Calculated properties

With r2SCAN with HSE06 band edges, we obtain for Li on Zn's site in BaZn(BO3)F [P-6] (in the growth that favours it most) (remark: further charges may be stable) a defect formation energy E^f for a mid-gap Fermi level of 0.34 eV.
With the Boltzmann equation for a metal (on r2SCAN's electron-phonon coupling, with PBEsol's spin-orbit correction), we obtain for orthorhombic Hf3C2N [No. 71] (spin-orbit: if heavy) a ρph(300 K) of 11.54 micro-ohm cm, an electrical resistivity due to phonon scattering at 300 K in the direction of highest conductivity (r²SCAN plus any spin-orbit coupling correction) of 10.67 micro-ohm cm, a resistivity along the most resistive direction divided by that along the least resistive (r²SCAN, any spin-orbit correction included) of 1.16, a r2SCAN electron mean free path at 300 K, including any spin-orbit correction of 12.5 nm, an electron Drude lifetime τD at T = 300 K from r2SCAN, with spin–orbit correction if any of 12.6 fs and a line resistivity at 8 nm linewidth and 300 K (square cross-section, r2SCAN with any spin-orbit coupling correction) of 18.7 micro-ohm cm.
Calculations on monoclinic K2AcBiS4 [No. 10] with HSE06 hybrid DFT yield a cell volume per atom of 29.2 Å³ per atom.
With r2SCAN meta-GGA, we obtain for monoclinic Sr2EuNbO6 [No. 14] a Eu atomic magnetic moment μ(Eu) of 5.92 μB.